First-principles data

Within HISS, TiZnF$_6$ [Fm-3m, cubic] is found to have a conventional cell volume (Z = 4) of 465.8 Å³.
LiGeTe2 [P-1] was studied in r2SCAN+rVV10, where its conventional cell volume (Z = 6) equals 679.0 Å³.
Within r2SCAN+rVV10, Al$_3$ScN$_4$ [Pm-3m, cubic] is found to have a conventional cell volume of 73.32 Å³ and a number of formula units Z of 1.
SrAg2S2 [I41/amd] was studied in vdW-DF, where its conventional cell volume (Z = 4) equals 510.7 Å³.
Within PBEsol, GeSi2O6 [C222] is found to have a conventional cell volume (Z = 2) of 263.6 Å³.
Within PBEsol, Lu$_2$Ba$_3$O$_6$ [I4/mmm, tetragonal] is found to have a conventional cell volume (Z = 2) of 386.3 Å³ and a volume per atom of 17.56 Å³.
Zr2TiS6 [P-31m] was studied in LDA, where its conventional cell volume (Z = 1) equals 178.5 Å³ and its volume per atom equals 19.83 Å³.
GaCo$_4$Sc$_5$ [P4/mmm, tetragonal] was studied in r2SCAN, where its conventional cell volume equals 162.3 Å³ and its number of atoms in the cell equals 10.
Within rev-vdW-DF2, VMo$_2$WTe$_8$ [Pmm2, orthorhombic] is found to have a conventional cell volume (Z = 1) of 301.8 Å³.
PuF$_5$ [I4/m, tetragonal] was studied in r2SCAN+rVV10, where its conventional cell volume equals 176.2 Å³ and its number of atoms in the cell equals 12.
In$_3$Al$_3$Co$_4$Mn$_2$ [I4/mmm, tetragonal] was studied in MACE-MPA-0 (machine-learned potential), where its conventional cell volume equals 340.7 Å³, its number of atoms in the cell equals 24 and its volume per atom equals 14.19 Å³.
Np$_2$HgBr$_6$ [P-31m, trigonal] was studied in r2SCAN+rVV10, where its conventional cell volume (9 atoms) equals 358.7 Å³.
BiCd$_2$YO$_6$ [R3, rhombohedral] was studied in SevenNet-0 (machine-learned potential), where its conventional cell volume (hexagonal axes, 30 atoms) equals 435.7 Å³.
Within GFN1-xTB (tight binding), Ga$_5$InAs$_6$ [P3m1, trigonal] is found to have a conventional cell volume of 290.2 Å³ and a number of atoms in the cell of 12.
Within PET-OMAD-S (machine-learned potential), CSi$_3$ [P-3m1, trigonal] is found to have a conventional cell volume (Z = 2) of 116.2 Å³.
Within r2SCAN, RaPt2O6 [P-31m] is found to have a conventional cell volume (9 atoms) of 142.9 Å³.
isoferroplatinum (Pt$_3$Fe) was studied in PBEsol, where its conventional cell volume equals 57.27 Å³ and its number of formula units Z equals 1.
Within r2SCAN+U, Ni$_2$LiP$_3$O$_{10}$ [P2$_1$/m, monoclinic] is found to have a conventional cell volume of 339.2 Å³ and a number of atoms in the cell of 32.
Within r2SCAN+rVV10, Th$_2$PtNCl [P-3m1, trigonal] is found to have a conventional cell volume of 242.3 Å³ and a number of formula units Z of 2.
SnInAgMg [P3m1, trigonal] was studied in optB86b-vdW, where its conventional cell volume (4 atoms) equals 98.41 Å³.
Be$_4$MoTiC$_4$ [P6$_3$/mmc, hexagonal] was studied in r2SCAN, where its conventional cell volume (20 atoms) equals 161.8 Å³.
Within HSE06, CdMg$_3$O$_4$ [Pmn2$_1$, orthorhombic] is found to have a conventional cell volume (16 atoms) of 204.8 Å³.
Within r2SCAN+U, FeCoSi$_2$O$_6$ [P2$_1$/c, monoclinic] is found to have a conventional cell volume (Z = 4) of 434.0 Å³ and a volume per atom of 10.85 Å³.
Within HSE06, NiPt$_2$Co [C2/m, monoclinic] is found to have a conventional cell volume (Z = 2) of 110.0 Å³.